DFT results

With r²SCAN, we obtain for PdCuO2 (Pmmm) a unit-cell volume of 46.68 Å³ and a number of formula units Z of 1.

Calculations on ramsdellite TiO2 with GFN1-xTB (tight binding) yield a unit-cell volume of 118.1 Å³ and a number of atoms in the cell of 12.

Calculations on Pb2MgBr2F4 (P4mm) with r2SCAN+rVV10 yield a unit-cell volume of 204.2 Å³ and a number of atoms in the cell of 9.

Calculations on PtIrCa2N2 (Pmmm) with revTPSS yield a unit-cell volume of 99.85 Å³, a number of formula units Z of 1 and a volume per atom of 16.64 Å³.

With r²SCAN, we obtain for Cr4Ni3PdAs4 (Pm) a unit-cell volume of 167.8 Å³, a number of formula units Z of 1 and a volume per atom of 13.98 Å³.

With HSE06, we obtain for Bi2SnCdK2 (P3m1) a unit-cell volume of 245.6 Å³, a number of atoms in the cell of 6 and a volume per atom of 40.93 Å³.

Calculations on L21 TiCo2Mn with r²SCAN (remark: doubtful) yield a unit-cell volume (16 atoms) of 200.0 Å³.

Calculations on TaVO4 (I41md) with r2SCAN+U yield a unit-cell volume of 266.4 Å³ and a number of atoms in the cell of 24.

Calculations on chalcopyrite MgSiAs2 with HSE06 yield a unit-cell volume of 373.2 Å³, a number of formula units Z of 4 and a volume per atom of 23.32 Å³.

Calculations on BiTlK2 (Fm-3m) with r2SCAN+rVV10 yield a unit-cell volume (Z = 4) of 566.6 Å³ and a volume per atom of 35.41 Å³.

Calculations on Fe6Ga2B (P-3m1) with r²SCAN yield a unit-cell volume of 104.9 Å³ and a number of atoms in the cell of 9.

With PBEsol, we obtain for GaSc3O (Pmmm) a unit-cell volume (5 atoms) of 81.74 Å³.

Calculations on MoSn3As6 (P21) with r2SCAN+rVV10 yield a unit-cell volume of 1928 Å³ and a number of formula units Z of 8.

With PBEsol, we obtain for gamma-CuTi (P4/nmm) a unit-cell volume (Z = 2) of 55.17 Å³.

With MS-B86bl, we obtain for Al3Zn2CoY3 (P-62m) a unit-cell volume of 176.9 Å³ and a number of atoms in the cell of 9.

With PET-OMat-S (machine-learned potential), we obtain for rock-salt SnSe (Fm-3m) a unit-cell volume of 222.2 Å³ and a number of formula units Z of 4.